compound; space group; theory; result
rhombohedral lead niobium oxide Pb3Nb4O13; R3m; DFT (r2SCAN); "mean Pb Bader volume 23.5 Å3; mean Nb Bader volume 9.1 Å3; mean O Bader volume 14.4 Å3"
Sr3In2P4; Pnnm; r2SCAN+rVV10; "mean Sr Bader volume 19.5 Å3; mean In Bader volume 21.4 Å3; mean P Bader volume 34.5 Å3"
SrCu9Ga4; I4/mcm; DFT (r2SCAN); "mean Sr Bader volume 18.2 Å3; mean Cu Bader volume 13.6 Å3; mean Ga Bader volume 15.2 Å3"
tetragonal Ir-Zn compound IrZn3; I4/mmm; DFT (r2SCAN); "mean Ir Bader volume 19.8 Å3; mean Zn Bader volume 11.5 Å3"
layered LiCoO2; R-3m; r2SCAN+U; "mean Li Bader volume 2.8 Å3; mean Co Bader volume 7.0 Å3; mean O Bader volume 11.0 Å3"
tetragonal Ba-Au-Zn compound BaAu2Zn9; I4_1/amd; DFT (r2SCAN); "mean Ba Bader volume 24.8 Å3; mean Au Bader volume 22.5 Å3; mean Zn Bader volume 15.2 Å3"
triclinic calcium hafnium oxide CaHf15O31; P1; DFT (r2SCAN); "mean Ca Bader volume 11.6 Å3; mean Hf Bader volume 10.0 Å3; mean O Bader volume 12.8 Å3"
hexagonal barium magnesium silicide Ba5Mg19Si12; P-62m; DFT (r2SCAN); "mean Ba Bader volume 27.9 Å3; mean Mg Bader volume 7.5 Å3; mean Si Bader volume 46.0 Å3"
orthorhombic Mg-Mn-Rh compound MgMn5Rh6; Immm; DFT (r2SCAN); "mean Mg Bader volume 5.0 Å3; mean Mn Bader volume 10.6 Å3; mean Rh Bader volume 18.5 Å3"
Ag3NSeO3; R3c; DFT (r2SCAN); "mean Ag Bader volume 19.5 Å3; mean N Bader volume 12.3 Å3; mean Se Bader volume 8.8 Å3; mean O Bader volume 13.2 Å3"
tetragonal Fe-Ir-Al compound FeIrAl2; P4/mmm; DFT (r2SCAN); "mean Fe Bader volume 17.3 Å3; mean Ir Bader volume 23.5 Å3; mean Al Bader volume 5.8 Å3"
monoclinic C15H12ClNO2; C2; r2SCAN+rVV10; "mean C Bader volume 9.7 Å3; mean H Bader volume 6.3 Å3; mean O Bader volume 15.6 Å3; mean N Bader volume 14.3 Å3; mean Cl Bader volume 31.5 Å3"